Simulation summary

Crystal, Space group, Method, Remark, Net magnetic moment [μB/formula unit]
La3Mo2N6, I4/mmm, r²SCAN, -, 0.00
BeRh2SiO6, P-6m2, r²SCAN, -, 0.00
Rh8B, Fm-3m, r²SCAN, -, 0.49
CaLuPd6Ge, R3m, r²SCAN, -, 0.00
SrCdSb2, P4/nmm, r²SCAN, -, 0.00
L21 TaCo2Al, -, PBEsol+SOC, -, 1.91
AuCu3-type ScIn3, Pm-3m, r²SCAN, -, 0.00
Mg2PdN2, Cmc2_1, HSEsol, -, 0.00
ZnVO3, Cmcm, PBEsol+SOC, -, 1.00
HgW2Cl6, Fm-3m, r2SCAN+rVV10, -, 0.00
NdMg3Pt2, P6/mmm, r²SCAN, 4f moments left out, 0.00
NaAlS2, R-3m, HSE06, -, 0.00